Simulation summary

IrRhSe₃ (R3c) (wavelength: 980, thickness: 1500, diameter: 20, bias: 2, gap: HSE06, bands: hse06) was studied in AMSET (on HSE06's bands), where its electron mobility in the photodiode equals 370.3 cm²/Vs and its μh (photodiode) equals 1371.0 cm²/Vs.

Within r2SCAN meta-GGA, a (112̄0)-oriented KLuO₂ surface (R3̄m) (5.0 Å thick film) is found to have a surface EA of 1.49 eV.

Within HSE06 hybrid DFT, Sm on the Sr site in monazite-type strontium selenate (remark: 4f levels left out) is found to have a transition level (+/-) above Ev of 4.52 eV and a transition level (+/-) below Ec of 1.44 eV.

HfCoAs (Pnma) was studied in HSE06+SOC, where its relaxation-time-normalized electrical conductivity of the undoped crystal at 300 K equals 13 ×10¹⁸ per Ω m s, its relaxation-time-normalized electrical conductivity of the undoped crystal at 600 K equals 18 ×10¹⁸ per Ω m s and its relaxation-time-normalized electrical conductivity of the undoped crystal at 900 K equals 25 ×10¹⁸ per Ω m s.

P-type carriers in ordered Hg₀.₅Zn₀.₅S (Cm) was studied in HSE06+SOC, where its 900 K Seebeck coefficient when doped to 1e+18 carriers per cubic centimeter equals 689 μV/K, its 900 K Seebeck coefficient when doped to 1e+19 carriers per cubic centimeter equals 491 μV/K, its 900 K Seebeck coefficient when doped to 1e+20 carriers per cubic centimeter equals 301 μV/K and its 900 K Seebeck coefficient when doped to 1e+21 carriers per cubic centimeter equals 141 μV/K.

CaMg2In2 (I4/mmm) was studied in r2SCAN meta-GGA, where its average QTAIM charge of Ca equals 1.41 e, its average QTAIM charge of Mg equals 1.36 e and its average QTAIM charge of In equals -2.06 e.

Within r2SCAN meta-GGA, Rh2Co2Hg2AlGa (P-4m2) is found to have a D(E) averaged from about 0.4 eV below to about 0.4 eV above EF of 0.546 states/eV per atom, a near-EF spin polarization of -25.49 % and a highest spin magnetic moment among all atomic sites of 1.597 μ_B.

VRh3 (Pm-3m) was studied in r2SCAN meta-GGA, where its electric field gradient (EFG) Vzz at vanadium nuclei equals 0.00 ×10²¹ V/m², its electric field gradient (EFG) Vzz at rhodium nuclei equals -2.55 ×10²¹ V/m² and its (Vxx − Vyy)/Vzz at the Rh site equals 0.00.

Ba2Y2Mn4O11 (Cmmm) was studied in HSE06 hybrid DFT, where its calculated Eg^dir equals 3.00 eV.

Within r²SCAN+rVV10, the (111) surface of cuprous sulfate (Cu₂SO₄) (Fddd) (Cu termination above O) is found to have a surface energy γ of 0.39 J/m2.

Within r2SCAN meta-GGA, In6TeO12 (R-3) is found to have a κL along the highest-κ direction at 300 K (r2SCAN, BTE) of 6.02 W m⁻¹ K⁻¹.

Within r²SCAN+U, CoCuNaO₄ (P2/m) is found to have a N_3d(EF) of Cu in states/(eV·Cu atom) of 0.67, a N_3d(EF) of Co in states/(eV·Co atom) of 0.22 and a N_2p(EF) of O in states/(eV·O atom) of 0.48.

Within r²SCAN+rVV10, C₁₀H₁₂Cu₂N₁₀O₂ (P2₁/c) is found to have a band-gap shift per unit pressure of 3.0 meV/GPa, a calculated band gap volume deformation potential of -0.05 eV, a calculated dE_g^dir/d ln V of 0.01 eV, a d ln μ/d ln V of the magnetic moment μ of 0.00 and a hydrostatic bulk modulus of 15.8 GPa.

Within r²SCAN+rVV10, hexagonal molybdenum ditelluride (0001)/hexagonal gallium(II) sulfide (0001) is found to have an ideal work of separation (W_sep) of 0.292 J/m2, a shortest distance across the interface of 3.90 Å and an interfacial dipole shift of 0.0669 eV.

Au₅SbSn₄ (R3̄m) was studied in r2SCAN meta-GGA, where its DOS(EF) equals 0.45 per eV per atom.

Within WC, CdN₂Zr (R3̄m) (remark: doubtful) is found to have a hole effective mass (harmonic mean over directions) of 0.612 mₑ.

a (100)-oriented Cu₂Hf₂Pd surface (P4/mbm) (3.4 Å thick film) was studied in HSE06 hybrid DFT, where its calculated energy band gap equals 0.00 eV.

Within SevenNet-l3i5 (machine-learned potential), BaLaMg₂Mn (P4/mmm) (remark: without LO-TO splitting) is found to have a highest Γ-point phonon frequency of 225 cm-1.

Within r²SCAN with HSE06 band edges, Mo on Si's site in 3C-SiC (F-43m) is found to have an E_ZPL (electron capture, initial charge +2) of 1.34 eV, a relaxation energy E_rel (electron capture, initial charge +2) of 0.33 eV, a mean phonon energy Eph for capture of an electron by the +2 charge state of 96 meV, a lower bound on the Huang–Rhys factor S for electron capture in charge state +2 of 3.4, a configuration-coordinate crossing-point barrier for electron capture by the +2 charge state of 0.78 eV and an emission maximum assuming radiative electron capture by a center of charge +2 of 1.01 eV.

Within r²SCAN with the coupling to phonons, Al₂H₂N₈Ti₅ (P3̄m1) (spin-orbit: if heavy) is found to have a Sommerfeld constant from r2SCAN with any spin-orbit coupling correction included of 22.38 mJ/(mol K²).

Within HSE06 hybrid DFT, Br₂CeI₄Na₃ (C2) is found to have a calculated energy band gap of 4.28 eV.

CdF₆GaIn (P312) ((0001) biaxial strain, ε = +3.6%) was studied in GGA-PBEsol, where its lowest zone-center optical phonon frequency (negative if imaginary) equals 51.14 cm-1, its direction-averaged optical dielectric constant equals 2.881 and its polarization-averaged long-wavelength refractive index equals 1.697.

AuO₉V₃ (C2/c) was studied in r²SCAN shifted to the HSE06 gap, where its refractive index n (λ → ∞) equals 2.10, its optical permittivity ε_opt equals 4.41, its n at 589 nm equals 2.21, its birefringence Δn at long wavelengths equals 0.187, its optical anisotropy Δn (589 nm) equals 0.222 and its Abbe number equals 12.

MoScW (Imma) was studied in r2SCAN meta-GGA, where its bulk modulus K equals 179 GPa.